Computed values

Calculations on Sc3US6 (space group P2_1/m) with DFT-r2SCAN yield a splitting between the top valence band and the next same-spin band of 0.00 eV.
With DFT-r2SCAN, we obtain for FeAu2CrS4 (space group P-3m1) a splitting between the top valence band and the next same-spin band of 0.01 eV.
Calculations on NaLi2CeBr6 (space group R3) with r2SCAN+U yield a splitting between the top valence band and the next same-spin band of 1.28 eV and an energy offset to the valence-band maximum of the other spin channel of 1.27 eV.
Calculations on Sr2MnSnCl8 (space group P2/m) with r2SCAN+U+rVV10 yield a splitting between the top valence band and the next same-spin band of 0.31 eV.
With DFT-r2SCAN, we obtain for BaPdO(AsO4) (space group C2/c) a splitting between the top valence band and the next same-spin band of 0.10 eV.
Calculations on TlCuPaS3 (space group Cmcm) with DFT-r2SCAN yield a splitting between the top valence band and the next same-spin band of 0.00 eV.
With r2SCAN+U, we obtain for cubic double perovskite Sr2NiWO6 a splitting between the top valence band and the next same-spin band of 0.00 eV.
Calculations on BaEuCl2F2 (space group P4mm) with DFT-r2SCAN yield a splitting between the top valence band and the next same-spin band of 0.00 eV.
With r2SCAN+U, we obtain for Ca2NiWO6 (space group P2_1/c) a splitting between the top valence band and the next same-spin band of 0.00 eV.
Calculations on C6H8MnN2O4S (space group Cmcm) with r2SCAN+rVV10 yield a splitting between the top valence band and the next same-spin band of 0.00 eV.
Calculations on Rb2Sr2IrO6 (space group C2/m) with DFT-r2SCAN yield a splitting between the top valence band and the next same-spin band of 0.00 eV.
With DFT-r2SCAN, we obtain for CuMg2TeO6 (space group P1) a splitting between the top valence band and the next same-spin band of 0.37 eV.
Calculations on Ba3CuU2S9 (space group Cm) with r2SCAN+rVV10 yield a splitting between the top valence band and the next same-spin band of 0.06 eV and an energy offset to the valence-band maximum of the other spin channel of 0.03 eV.
Calculations on MgNi3(P2O7)2 (space group P21/c) with r2SCAN+U yield a splitting between the top valence band and the next same-spin band of 0.00 eV.
Calculations on Na3Ni2OsO6 (space group C2/m) with r2SCAN+U yield a splitting between the top valence band and the next same-spin band of 0.01 eV.
With r2SCAN+U, we obtain for CaAc2VO6 (space group P21/c) a splitting between the top valence band and the next same-spin band of 0.00 eV.
Calculations on 1T-Gd2CCl2 (space group P-3m1) with r2SCAN+rVV10 yield a splitting between the top valence band and the next same-spin band of 0.00 eV.
With DFT-r2SCAN, we obtain for RuNb3(PO4)6 (space group R3) a splitting between the top valence band and the next same-spin band of 0.00 eV and an energy offset to the valence-band maximum of the other spin channel of 0.40 eV.
Calculations on CsCrUO6 (space group P2_1/c) with r2SCAN+U yield a splitting between the top valence band and the next same-spin band of 0.22 eV.
With r2SCAN+U, we obtain for NaNiCo3O8 (space group C2/m) a splitting between the top valence band and the next same-spin band of 0.01 eV.
Calculations on Li2BiPuO6 (space group R-3) with DFT-r2SCAN yield a splitting between the top valence band and the next same-spin band of 0.03 eV.
With r2SCAN+U, we obtain for Li2MnWO6 (space group R3) a splitting between the top valence band and the next same-spin band of 0.05 eV.
Calculations on MgFe2I8 (space group C2/m) with r2SCAN+U+rVV10 yield a splitting between the top valence band and the next same-spin band of 0.00 eV.
Calculations on C16H22N8NiO10 (space group P-1) with r2SCAN+rVV10 yield a splitting between the top valence band and the next same-spin band of 0.13 eV and an energy offset to the valence-band maximum of the other spin channel of 0.06 eV.
Calculations on CdRhNpO6 (space group P-31c) with DFT-r2SCAN yield a splitting between the top valence band and the next same-spin band of 0.13 eV.
Calculations on LiFe(SO4)2 (space group P2_1) with r2SCAN+U yield a splitting between the top valence band and the next same-spin band of 0.01 eV.
With r2SCAN+U, we obtain for Ba2CoTiO6 (space group C2/m) a splitting between the top valence band and the next same-spin band of 0.01 eV.
With r2SCAN+U, we obtain for Ti2O3 (space group C2/m) a splitting between the top valence band and the next same-spin band of 0.16 eV.
With r2SCAN+U, we obtain for Ba3MnSn2O9 (space group P-3m1) a splitting between the top valence band and the next same-spin band of 0.00 eV.
Calculations on Rb2ScPuTe4 (space group P2/m) with r2SCAN+rVV10 yield a splitting between the top valence band and the next same-spin band of 0.18 eV.
With DFT-r2SCAN, we obtain for Sr5V3O13 (space group P6_3/m) a splitting between the top valence band and the next same-spin band of 0.00 eV.
Calculations on Rb2ZnPu3O12 (space group R-3m) with DFT-r2SCAN yield a splitting between the top valence band and the next same-spin band of 0.46 eV.